Computed values

We ran GGA-PBE on BaMnSb2 (I4/mmm, no. 139) (remark: not the ground state) and found that its unit cell volume is 495.1 Å³, its number of formula units Z is 4 and its volume per atom is 30.94 Å³.

We ran GGA-PBEsol on In2NP (P-3m1, no. 164) and found that its volume of the conventional unit cell is 65.62 Å³ and its number of formula units Z is 1.

When Cu4MnFeO6 (Cm, no. 8) is calculated with r2SCAN+U, the unit cell volume is 271.9 Å³, the number of formula units Z is 2 and the volume per atom is 11.33 Å³.

We ran DFT-LDA on RuPt (P-6m2) and found that its unit cell volume (2 atoms) is 27.94 Å³.

We ran GGA-PBEsol on face-centered cubic Au and found that its unit-cell volume (4 atoms) is 67.87 Å³.

We ran HSE on AuSn2 (C2/c) and found that its volume of the conventional unit cell is 284.6 Å³ and its number of atoms in the cell is 12.

When SrRh4P3 (P4/mmm) is calculated with r²SCAN, the unit-cell volume is 133.2 Å³ and the number of formula units Z is 1.

When Ta2W3Re (Cmm2) is calculated with optB88-vdW, the unit cell volume (Z = 2) is 198.0 Å³.

We ran r²SCAN on BaAu6Sb4 (P-6, no. 174) and found that its conventional cell volume is 268.5 Å³ and its number of formula units Z is 1.

We ran r²SCAN on Ba2MnCo3Sb4 (C222, no. 21) (remark: doubtful: it relaxed to a cell whose proportions differ from the given one's by over 8%) and found that its volume of the unit cell (20 atoms) is 495.4 Å³.

We ran GGA-PBEsol on wurtzite MgSe (P63mc, no. 186) and found that its unit cell volume (Z = 2) is 104.6 Å³.

When FeCoPd2P2 (P-4m2) is calculated with HSE, the unit cell volume is 73.48 Å³ and the number of atoms in the cell is 6.

When ordered Ga0.5Al0.5As (Pmm2, no. 25) is calculated with GFN1-xTB (tight binding), the unit-cell volume (12 atoms) is 273.7 Å³.

When ordered ZnSe0.5Te0.5 (R3m, no. 160) is calculated with WC, the unit cell volume (hexagonal axes) is 309.7 Å³, the number of atoms in the cell is 12 and the volume per atom is 25.81 Å³.

We ran r2SCAN+rVV10 on RhP (Pnma, no. 62) and found that its volume of the unit cell is 110.5 Å³ and its number of formula units Z is 4.

We ran DFT-LDA on TiSiC2 (P3m1, no. 156) and found that its unit cell volume is 135.7 Å³ and its number of formula units Z is 3.

When K4BeP2 (R-3m) is calculated with r2SCAN+rVV10, the unit-cell volume (hexagonal axes, 21 atoms) is 663.4 Å³.

When AlGa3N3P (Cm) is calculated with r²SCAN, the conventional cell volume is 210.9 Å³ and the number of atoms in the cell is 16.

We ran MACE-MPA-0 (machine-learned potential) on MgZn3S4 (P3m1) and found that its unit cell volume is 167.8 Å³, its number of atoms in the cell is 8 and its volume per atom is 20.98 Å³.

When In2GaP3 (P1, no. 1) is calculated with PET-OMAD-S (machine-learned potential), the unit cell volume is 282.7 Å³, the number of atoms in the cell is 12 and the volume per atom is 23.56 Å³.

We ran SevenNet-0 (machine-learned potential) on Hf3Fe2Cu (P4/mmm, no. 123) and found that its cell volume (6 atoms) is 96.68 Å³.

When ordered Mo0.75W0.25S2 (Imm2, no. 44) is calculated with rev-vdW-DF2, the volume of the unit cell is 430.2 Å³ and the number of atoms in the cell is 24.

When TiPt2Al5 (I4/mmm, no. 139) is calculated with r2SCAN+rVV10, the unit cell volume (Z = 2) is 240.6 Å³.

When Hf (Im-3m) is calculated with r²SCAN, the unit-cell volume is 44.32 Å³ and the number of atoms in the cell is 2.